{"formula": "SiGe", "sg": "P3m1", "xc": "GFN1-xTB (tight binding)", "cell volume (6 atoms) [Å³]": 138.2}
{"formula": "BaPdSc2O6", "sg": "P312", "xc": "r2SCAN meta-GGA", "cell volume (Z = 1) [Å³]": 157.5, "volume per atom [Å³]": 15.75}
{"formula": "tetragonal O3PbTi", "xc": "PET-MAD-S 1.6 (machine-learned potential)", "remark": "doubtful: it relaxed to a cell whose proportions differ from the given one's by over 8%", "cell volume [Å³]": 65.24, "number of atoms in the cell": 5, "volume per atom [Å³]": 13.05}
{"formula": "Cs2CuF5", "sg": "P4/mmm, #123", "xc": "r2SCAN meta-GGA", "cell volume [Å³]": 169.3, "number of formula units Z": 1}
{"formula": "Cr5Ga9Y2", "sg": "I4/mmm, #139", "xc": "DFT (PBE)", "cell volume (32 atoms) [Å³]": 520.6}
{"formula": "O8P2SiV", "sg": "Pccn, #56", "xc": "r2SCAN+U", "cell volume [Å³]": 654.7, "number of atoms in the cell": 48}
{"formula": "B2Fe2O5", "sg": "P-1, #2", "xc": "AM05", "cell volume (18 atoms) [Å³]": 171.5}
{"formula": "BaFSbZn", "sg": "P4/nmm, #129", "xc": "PET-OMAD-S (machine-learned potential)", "cell volume (Z = 2) [Å³]": 187.1, "volume per atom [Å³]": 23.38}
{"formula": "GeLu2O5", "sg": "C2/c, #15", "xc": "r2SCAN+rVV10", "cell volume [Å³]": 846.7, "number of formula units Z": 8, "volume per atom [Å³]": 13.23}
{"formula": "rock-salt CsCl", "sg": "Fm-3m", "xc": "MACE-MPA-0 (machine-learned potential)", "cell volume [Å³]": 349.7, "number of atoms in the cell": 8}
{"formula": "Ge4PbSn", "sg": "P21, #4", "xc": "DFT (PBEsol)", "cell volume (Z = 2) [Å³]": 327.8}
{"formula": "Cd2Zn2Te3Se", "sg": "C2", "xc": "r2SCAN meta-GGA", "cell volume (16 atoms) [Å³]": 481.3}
{"formula": "C6H8F12N4Ta2", "sg": "P21/c, #14", "xc": "r2SCAN+rVV10", "cell volume (64 atoms) [Å³]": 697.6, "volume per atom [Å³]": 10.90}
{"formula": "Hf3N", "sg": "P6322, #182", "xc": "r2SCAN meta-GGA", "cell volume [Å³]": 138.0, "number of atoms in the cell": 8, "volume per atom [Å³]": 17.25}
{"formula": "BeTaTc2", "sg": "Fm-3m, #225", "xc": "r2SCAN meta-GGA", "cell volume [Å³]": 222.4, "number of formula units Z": 4}
{"formula": "NbV6W", "sg": "P4/mmm, #123", "xc": "DFT (PBEsol)", "cell volume (Z = 1) [Å³]": 111.5}